Simulation summary

Compound  Space group  Method  Remark  Result
LuNi  Pnma  r²SCAN  -  cell volume V 148.2 Å³; number of atoms in the cell 8; volume per atom 18.52 Å³
AgInVF₆  F-43m  LDA+U  -  unit-cell volume 576.7 Å³; number of formula units Z 4; volume per atom 16.02 Å³
YFeNi  P4/nmm  GGA-PBE  -  unit cell volume 106.9 Å³; number of formula units Z 2
MgZn₂Al₆O₁₂  P-3m1  r²SCAN  -  unit cell volume 395.6 Å³; number of formula units Z 2
SrPd₃Cu₂  P6/mmm  r²SCAN  -  cell volume V 104.6 Å³; number of atoms in the cell 6
GaSbSe2Te  P3m1  vdW-DF3-opt2  -  cell volume (Z = 1) 130.5 Å³
Ag₅Al₆  Immm  PET-OMat-S (machine-learned potential)  doubtful: it relaxed to a cell whose proportions differ from the given one's by over 8%  volume of the conventional unit cell (Z = 2) 387.8 Å³
Cu₂O(SO₄)  C2/m  r2SCAN+rVV10  -  unit cell volume (32 atoms) 373.4 Å³